DFT results

## Ca2Ni7 (R-3m), (0001) surface
r2SCAN results
electron work function: 2.7 eV

## Cs3In2As3 (C2/m, monoclinic), temperature: 300
r2SCAN+rVV10 results
lattice thermal conductivity κL in the c direction at 300 K from the phonon BTE with the r2SCAN functional: 0.31 W/m·K

## GeAsSe (Pnna, orthorhombic), I_Se defect
HSE06 results
charge-state transition level (+/−) referenced to the VBM: 1.67 eV
charge-state transition level (+/−) under the CBM: 0.63 eV

## TlHgPS4 (P2_1/m, monoclinic)
r2SCAN+rVV10 results
principal EFG component Vzz at the Tl site: 3.04 ×10²¹ V/m²
principal EFG component Vzz at the P site: -1.70 ×10²¹ V/m²
electric field gradient asymmetry η at the phosphorus nucleus: 0.10

## CaCuF4 (I4/mcm, tetragonal), at 600 kelvin
r2SCAN results
cubic anharmonicity of the forces at classical thermal amplitudes as a percentage of the harmonic term: 28
percent of heat-carrying phonon scattering due to four-phonon processes: 16
percentage of κ_lat carried by phonon coherences: 23

## C15H16O4S (P-1, triclinic)
r2SCAN+rVV10 results
hull distance: 205 meV/atom
energy of cohesion: 4.87 eV per atom
crystallographic density Dx: 1.46 g/cm^3

## La4O4Se2S (Amm2, orthorhombic)
r2SCAN results
La a-axis RMS displacement at 298 K: 0.080 angstrom
rms vibrational amplitude of La in the b direction at 298 K: 0.071 angstrom
rms displacement of La along c at 298 K: 0.081 angstrom
O a-axis RMS displacement at 298 K: 0.085 angstrom
rms vibrational amplitude of O in the b direction at 298 K: 0.079 angstrom
rms displacement of O along c at 298 K: 0.097 angstrom

## Sc3Te (Cmcm, orthorhombic)
r2SCAN results
mean atomic volume: 24 Å³/atom